Calculated properties

Mg4Pd3In (P4/mmm) was studied in SOGGA11, where its D(E) averaged from about 0.4 eV below to about 0.4 eV above E<sub>F</sub> equals 0.348 states/eV per atom.
Within r2SCAN with spin-orbit coupling, GeSe (No. 166) is found to have an E<sub>inv</sub> (r2SCAN, negative for inverted bands) of 0.33 eV.
Within HSE06+SOC, WMoS4 (P-6m2) is found to have a 900 K conductivity-to-relaxation-time ratio (undoped) of 0.0020 ×10¹⁸ per Ω m s.
Within r2SCAN+rVV10, TlLiBr<sub>4</sub> (No. 82) is found to have a mean Bader effective charge Q<sub>B</sub> of Li of 0.89 e, a mean Bader effective charge Q<sub>B</sub> of Tl of 1.09 e and a mean Bader effective charge Q<sub>B</sub> of Br of -0.49 e.